β-lead fluoride was studied in GGA-PBE, where its lowest Γ-point phonon frequency excluding acoustic modes (imaginary reported as negative) equals 94.41 1/cm.
Within r²SCAN, tetragonal WTiC [I-4m2, No. 119] is found to have a lowest Γ-point phonon frequency excluding acoustic modes (imaginary reported as negative) of 115.0 1/cm.